{"formula": "SnSb2Se2Te2", "sg": "R3m", "xc": "DFT-LDA", "cell volume V (hexagonal axes, Z = 3) [Å³]": 597.1}